{"compound": "CaScAg6", "space_group": "C2/m", "method": "r2SCAN meta-GGA", "nearest-neighbour spacing d(Ag–Ag) [angstrom]": 2.91, "shortest Sc–Ag bond length [angstrom]": 2.92, "shortest Ca–Ag bond length [angstrom]": 3.02}
{"compound": "Ti₃SiB₄(112̄6)", "space_group": "#187", "method": "DFT (PBEsol)", "surface formation energy [J/m2]": 3.13}
{"compound": "ordered SrTa₀.₅Nb₀.₅NO₂", "space_group": "#79", "method": "DFT (PBEsol)", "remark": "doubtful", "total (electronic + ionic) dielectric constant": 47.7}
{"compound": "Y₂MoSiO₈", "space_group": "#82", "method": "r2SCAN meta-GGA", "remark": "elastically unstable", "second-order elastic constant C11 [GPa]": 246, "second-order elastic constant C12 [GPa]": 173, "second-order elastic constant C13 [GPa]": 100, "second-order elastic constant C33 [GPa]": 246, "second-order elastic constant C44 [GPa]": 24.9, "second-order elastic constant C66 [GPa]": 49.9}
{"compound": "Hf₄CN₃", "space_group": "#123", "method": "DFT (PBEsol)", "electrical resistivity at 300 K [uOhm cm]": 13.4}
{"compound": "PbInGaF₆", "space_group": "#149", "method": "r2SCAN shifted to the HSE06 gap", "zero-frequency electronic refractive index": 1.69, "electronic contribution to the dielectric constant": 2.87, "index of refraction at 589 nm": 1.74, "zero-frequency electronic birefringence Δn(0)": 0.030, "optical birefringence at 589 nm": 0.029, "V-number": 21}
{"compound": "Y2Mn2Ga2B", "space_group": "C2/m", "method": "HSE06 hybrid DFT", "D(E) averaged from about 0.2 eV below to about 0.2 eV above EF [states/eV per atom]": 0.368}
{"compound": "Sn3TeSeS", "space_group": "P21/m", "system": "electrons", "method": "HSE06 + spin-orbit coupling", "Seebeck coefficient at 600 K and a carrier concentration of 1e+18 cm⁻³ [μV K⁻¹]": -412, "Seebeck coefficient at 600 K and a carrier concentration of 1e+19 cm⁻³ [μV K⁻¹]": -234, "Seebeck coefficient at 600 K and a carrier concentration of 1e+20 cm⁻³ [μV K⁻¹]": -90}
{"compound": "Li4GaTaO6", "space_group": "C2", "method": "r2SCAN shifted to the HSE06 gap", "threshold energy for direct absorption of 1 per micrometer [eV]": 5.93, "computed absorption threshold measured from the band-gap energy [eV]": 0.12, "threshold energy for direct absorption of 10 per micrometer [eV]": 6.08, "linear absorption coefficient (direct transitions, 589 nm) [per μm]": 0.00, "limiting efficiency of a 0.5-micrometre-thick solar cell based on the direct absorption spectrum [%]": 0.0}
{"compound": "ordered Sr₃Si₀.₅Ge₀.₅O", "space_group": "#44", "system": "at 2 GPa", "method": "rev-vdW-DF2", "remark": "doubtful: the cell isn't fully relaxed", "computed band gap [eV]": 0.00}
{"compound": "ordered GaP₀.₂As₀.₆Sb₀.₂", "space_group": "#160", "method": "HSE06 hybrid DFT", "computed minimum direct band gap [eV]": 0.467}
{"compound": "Pd3Bi2Sb2", "space_group": "C2/m", "method": "r2SCAN meta-GGA", "ΔEf [eV atom⁻¹]": -0.27}